First-principles data

[PBEsol+DMFT] orthorhombic Co2PtGaGe (Amm2, No. 38), at 6 GPa: γ_el = 43.130 mJ/(mol K²)
[r²SCAN] orthorhombic Mg8Au2Al (Imm2, No. 44): energy above the convex hull = 44 meV per atom, cohesive energy per atom = 2.47 eV per atom, density of states at the Fermi energy = 0.29 per eV per atom, unenhanced Sommerfeld coefficient γ = 7.5 mJ/(mol K²), mass density = 4.70 g/cm3, ΔH_f (incl. SOC) = -0.288 eV per atom
[r²SCAN] monoclinic CuCoS4 (P2_1/c, No. 14): energy above the convex hull = 35 meV per atom, cohesive energy per atom = 3.72 eV per atom, density of states at the Fermi energy = 0.33 per eV per atom, unenhanced Sommerfeld coefficient γ = 4.68 mJ/(mol K²), mass density = 4.63 g/cm3
[r²SCAN] Y3NiRu2 (P4/mmm): energy above the convex hull = 4 meV per atom, cohesive energy per atom = 5.28 eV per atom, density of states at the Fermi energy = 0.35 per eV per atom, unenhanced Sommerfeld coefficient γ = 4.92 mJ/(mol K²), mass density = 7.53 g/cm3
[r²SCAN] tetragonal MnCoZn2 (I4/mmm, No. 139): energy above the convex hull = 0.0 meV per atom, cohesive energy per atom = 2.86 eV per atom, density of states at the Fermi energy = 0.28 per eV per atom, unenhanced Sommerfeld coefficient γ = 2.68 mJ/(mol K²), mass density = 7.96 g/cm3
[r²SCAN] hexagonal ScRh6P4 (P-6, No. 174): energy above the convex hull = 46 meV per atom, cohesive energy per atom = 5.52 eV per atom, density of states at the Fermi energy = 0.39 per eV per atom, unenhanced Sommerfeld coefficient γ = 10.2 mJ/(mol K²), mass density = 8.48 g/cm3
[PET-OMat, harmonic, at constant volume, on a structure that the potential relaxed and DFT didn't] CuZrO3 (P-1): harmonic heat capacity at 298 K by a learned potential = 98.5 J/(mol K)
[PBEsol+DMFT] ScZrCoZn (P4mm), +1.5% shear strain between [001] and [100]: γ_el = 14.400 mJ/(mol K²)
[r²SCAN] rhombohedral Ba4Zn2In (R-3m, No. 166): energy above the convex hull = 73 meV per atom, cohesive energy per atom = 2.16 eV per atom, density of states at the Fermi energy = 0.81 per eV per atom, unenhanced Sommerfeld coefficient γ = 13.30 mJ/(mol K²), mass density = 4.64 g/cm3
[r²SCAN] monoclinic Ag3Zn4Al2 (C2/m, No. 12): energy above the convex hull = 53 meV per atom, cohesive energy per atom = 2.40 eV per atom, density of states at the Fermi energy = 0.28 per eV per atom, unenhanced Sommerfeld coefficient γ = 5.85 mJ/(mol K²), mass density = 7.59 g/cm3
[r²SCAN] hexagonal SrIn2 (P6_3/mmc, No. 194): vibrational entropy at 50 K = 22.2 J/(mol K), vibrational entropy at 100 K = 58.5 J/(mol K), vibrational entropy at 200 K = 105.3 J/(mol K), vibrational entropy at 298 K = 134.1 J/(mol K), vibrational entropy at 600 K = 185.7 J/(mol K), vibrational entropy at 1000 K = 223.8 J/(mol K)
[r²SCAN] orthorhombic Ca3Ag2Au2 (Cmmm, No. 65): energy above the convex hull = 96 meV per atom, cohesive energy per atom = 3.20 eV per atom, density of states at the Fermi energy = 0.45 per eV per atom, unenhanced Sommerfeld coefficient γ = 7.35 mJ/(mol K²), mass density = 7.09 g/cm3, ΔH_f (incl. SOC) = -0.514 eV per atom